Calculated properties

BiAuLa (F-43m) was studied in r²SCAN, where its total magnetic moment equals 0.00 μB per formula unit.
Within DFT-LDA, PtNi (R-3m) is found to have a total magnetic moment of 0.95 μB per formula unit.
dibarium nitride (R-3m) was studied in vdW-DF-cx, where its total magnetic moment equals 0.00 μB per formula unit.
ZnCs2BrCl3 (P212121) was studied in HSEsol, where its total magnetic moment equals 0.00 μB per formula unit.
Within r²SCAN, Na2Al2O7B2 (P312) is found to have a total magnetic moment of 0.00 μB per formula unit.
Pt4B3 (Cm) was studied in GGA-PBE, where its total magnetic moment equals 0.00 μB per formula unit.
Within r²SCAN, Ir3RhMn (Cm) is found to have a total magnetic moment of 0.00 μB per formula unit.
Zn8Pt2Mn (Immm) was studied in optB88-vdW (remark: not the ground state), where its total magnetic moment equals 2.86 μB per formula unit.
Within PBE+D3(BJ), Ta3VSe8 (P3m1) (remark: another spin order may be lower) is found to have a total magnetic moment of 0.99 μB per formula unit.
tolbachite (cupric chloride) was studied in HSE06+D3 (remark: in its own antiferromagnetic order), where its total magnetic moment equals 0.00 μB per formula unit.
Cu5Ge2Se7 (C2) was studied in HSE06+D3, where its total magnetic moment equals 0.00 μB per formula unit.
Hf2GeO2 (Cmcm) was studied in r²SCAN, where its total magnetic moment equals 0.00 μB per formula unit.
Within GGA-PBEsol, Pd3NaSi2 (Imma) is found to have a total magnetic moment of 0.00 μB per formula unit.
CuCsCl2Br (Cmcm) was studied in GGA-PBE, where its total magnetic moment equals 0.00 μB per formula unit.
KAgGaAlO4 (Pc) was studied in r²SCAN, where its total magnetic moment equals 0.00 μB per formula unit.
Within r²SCAN+rVV10, MnGeSe4 (P2/m) is found to have a total magnetic moment of 0.00 μB per formula unit.
hexalithium disilicate (R-3) was studied in r²SCAN, where its total magnetic moment equals 0.00 μB per formula unit.
Within r²SCAN, Cu3CoY4 (Pmm2) (remark: the magnetic order is undecided) is found to have a total magnetic moment of 0.6 μB per formula unit.
Within GGA-PBEsol, TiCrN2 (P4/mmm) (remark: other calculations of this phase find no net moment) is found to have a total magnetic moment of 2.37 μB per formula unit.
Within r²SCAN, Al4Mg2Ge5O18 (Cccm) is found to have a total magnetic moment of 0.00 μB per formula unit.
Within r²SCAN, Sr4Cs3F12 (Im-3) is found to have a total magnetic moment of 1.00 μB per formula unit.
Within r²SCAN, MnCuAgSiTe4 (I-4) (remark: another spin order may be lower) is found to have a total magnetic moment of 5.00 μB per formula unit.
Within GGA-PBEsol, Y3CeS6 (P21/m) (remark: other calculations of this phase find no net moment) is found to have a total magnetic moment of 0.9 μB per formula unit.
Within HSE, cubic cobalt monoxide (Fm-3m) (remark: in its own antiferromagnetic order) is found to have a total magnetic moment of 0.00 μB per formula unit.
Within r²SCAN, ZnPb2F6 (R-3) is found to have a total magnetic moment of 0.00 μB per formula unit.
Within r²SCAN+rVV10, SnCdAg2Te2Se2 (C2) is found to have a total magnetic moment of 0.00 μB per formula unit.
B2 TiRu (Pm-3m) was studied in r²SCAN, where its total magnetic moment equals 0.00 μB per formula unit.
Within HSE, AlNd2NO3 (I4mm) (remark: other calculations of this phase find no net moment) is found to have a total magnetic moment of 6.00 μB per formula unit.
InFe2Mn (Fm-3m) was studied in HSE03 (remark: another spin order may be lower), where its total magnetic moment equals 1.62 μB per formula unit.
Within GGA-PBEsol, TbKCs2Cl6 (Fm-3m) (remark: other calculations of this phase find no net moment) is found to have a total magnetic moment of 6.0 μB per formula unit.
Mn6NiSb6 (P-62m) was studied in r²SCAN, where its total magnetic moment equals 22.04 μB per formula unit.
HfCrRbF7 (Cm) was studied in r²SCAN+U, where its total magnetic moment equals 0.00 μB per formula unit.